DFT results

r²SCAN+rVV10 run on lithium orthothiosilicate (Cmcm, orthorhombic) finished: cell volume (Z = 4) = 643.0 Å³
PET-OMat-S (machine-learned potential) run on V₆CrMo₃ (Amm2, orthorhombic) finished: conventional cell volume (Z = 2) = 277.6 Å³
DFT-PBEsol run on Be5Pt (F-43m) finished: unit cell volume (Z = 4) = 209.8 Å³
hybrid DFT (HSE06) run on Mg₂CdZnSeS₃ (Pm, monoclinic) finished: cell volume V = 187.9 Å³, number of formula units Z = 1
DFT (LDA) run on carborundum (Ama2, orthorhombic) finished: unit-cell volume = 172.6 Å³, number of atoms in the cell = 16
PET-OMAD-S (machine-learned potential) run on LiNbIrGa (F-43m, cubic) finished: unit cell volume = 227.6 Å³, number of formula units Z = 4
DFT-PBEsol run on ordered Ta₂Si₀.₂₅Ge₀.₇₅ (P422, tetragonal) finished: unit cell volume = 195.9 Å³, number of atoms in the cell = 12
DFT-PBEsol run on Zr₃Ti₃Sn₂Ge (P-62m, hexagonal) finished: cell volume = 174.7 Å³, number of atoms in the cell = 9, volume per atom = 19.41 Å³
DFT (r2SCAN) run on Ca₂Sc₂Hf₅Ni₆Sn₅Bi₂Te₂ (I-4m2, tetragonal) finished: unit cell volume = 1041 Å³, number of atoms in the cell = 48
PET-OMat-S (machine-learned potential) run on NaLi₂BiBr₆ (R3, rhombohedral) finished: unit-cell volume (hexagonal axes, Z = 3) = 874.4 Å³
DFT (r2SCAN) run on Ti₃V₂Mn₃ (Immm, orthorhombic) finished: unit-cell volume = 217.9 Å³, number of formula units Z = 2, volume per atom = 13.62 Å³
BLYP run on 1T-titanium(IV) selenide (remark: it relaxed far from the starting structure) finished: cell volume V (Z = 1) = 129.0 Å³